LiAc2RuO6 [P21/c] was studied in DFT (r2SCAN), where its EFG Vzz (Li) equals -0.041 ×10²¹ V/m², its Li-site field-gradient asymmetry parameter equals 0.62, its magnitude of e²qQ/h at the Li site equals 0.040 MHz, its highest nuclear quadrupole resonance frequency of lithium equals 0.021 MHz, its EFG Vzz (Ac) equals -13.8 ×10²¹ V/m² and its Ac-site field-gradient asymmetry parameter equals 0.35.
Within DFT (r2SCAN), tetragonal YMgRh2 [P4/mmm] is found to have an EFG Vzz (Rh) of -7.52 ×10²¹ V/m² and a Rh-site field-gradient asymmetry parameter of 0.70.
rhombohedral Ca2CoWO6 [R3] was studied in r²SCAN+U, where its EFG Vzz (Co) equals 9.81 ×10²¹ V/m², its Co-site field-gradient asymmetry parameter equals 0.00, its magnitude of e²qQ/h at the Co site equals 99.6 MHz, its highest nuclear quadrupole resonance frequency of cobalt equals 21.3 MHz, its EFG Vzz (W) equals 3.44 ×10²¹ V/m² and its W-site field-gradient asymmetry parameter equals 0.00.
orthorhombic Rb3TaTe2Se2 [Fmm2] was studied in r²SCAN+rVV10, where its EFG Vzz (Ta) equals -4.00 ×10²¹ V/m², its Ta-site field-gradient asymmetry parameter equals 0.28, its magnitude of e²qQ/h at the Ta site equals 307 MHz, its highest nuclear quadrupole resonance frequency of tantalum equals 65.2 MHz, its EFG Vzz (Te) equals -7.64 ×10²¹ V/m² and its Te-site field-gradient asymmetry parameter equals 0.89.
Within DFT (r2SCAN), cubic Rb2B12H12 [Fm-3] is found to have an EFG Vzz (Rb) of 0.00 ×10²¹ V/m², an EFG Vzz (B) of -0.72 ×10²¹ V/m², a B-site field-gradient asymmetry parameter of 0.06, a magnitude of e²qQ/h at the B site of 0.706 MHz, a highest nuclear quadrupole resonance frequency of boron of 0.353 MHz and an EFG Vzz (H) of 1.97 ×10²¹ V/m².
Within r²SCAN+rVV10, RbInTe2 [I4/mcm] is found to have an EFG Vzz (Rb) of 3.97 ×10²¹ V/m², a Rb-site field-gradient asymmetry parameter of 0.00, a magnitude of e²qQ/h at the Rb site of 12.8 MHz, a highest nuclear quadrupole resonance frequency of rubidium of 6.41 MHz, an EFG Vzz (In) of -2.77 ×10²¹ V/m² and an In-site field-gradient asymmetry parameter of 0.00.
Within r²SCAN+U, monoclinic Na3LiNiSeO6 [C2] is found to have an EFG Vzz (Li) of 0.099 ×10²¹ V/m², a Li-site field-gradient asymmetry parameter of 0.01, a magnitude of e²qQ/h at the Li site of 0.096 MHz, a highest nuclear quadrupole resonance frequency of lithium of 0.048 MHz, an EFG Vzz (Ni) of 0.67 ×10²¹ V/m² and a Ni-site field-gradient asymmetry parameter of 0.35.
Within DFT (r2SCAN), monoclinic Na3ScPu2S6 [C2/m] is found to have an EFG Vzz (Sc) of -0.29 ×10²¹ V/m², a Sc-site field-gradient asymmetry parameter of 0.46, a magnitude of e²qQ/h at the Sc site of 1.52 MHz and a highest nuclear quadrupole resonance frequency of scandium of 0.319 MHz.
Within DFT (r2SCAN), monoclinic Au7GaAl2 [C2/c] is found to have an EFG Vzz (Ga) of 3.09 ×10²¹ V/m², a Ga-site field-gradient asymmetry parameter of 0.20, a magnitude of e²qQ/h at the Ga site of 12.8 MHz, a highest nuclear quadrupole resonance frequency of gallium of 6.44 MHz, an EFG Vzz (Al) of 1.19 ×10²¹ V/m² and an Al-site field-gradient asymmetry parameter of 0.69.
monoclinic Cs2Hg3Br8 [C2/m] was studied in r²SCAN+rVV10, where its EFG Vzz (Cs) equals 2.03 ×10²¹ V/m², its Cs-site field-gradient asymmetry parameter equals 0.29, its magnitude of e²qQ/h at the Cs site equals 0.168 MHz and its highest nuclear quadrupole resonance frequency of cesium equals 0.036 MHz.
Within DFT (r2SCAN), monoclinic La8Mg2Al [C2/m] is found to have an EFG Vzz (Mg) of 0.20 ×10²¹ V/m², a Mg-site field-gradient asymmetry parameter of 0.82, a magnitude of e²qQ/h at the Mg site of 0.948 MHz, a highest nuclear quadrupole resonance frequency of magnesium of 0.258 MHz, an EFG Vzz (Al) of 0.49 ×10²¹ V/m² and an Al-site field-gradient asymmetry parameter of 0.90.
Within DFT (r2SCAN), trigonal RaBAsO5 [P3121] is found to have an EFG Vzz (As) of 12.5 ×10²¹ V/m², an As-site field-gradient asymmetry parameter of 0.99, a magnitude of e²qQ/h at the As site of 93.9 MHz and a highest nuclear quadrupole resonance frequency of arsenic of 54.1 MHz.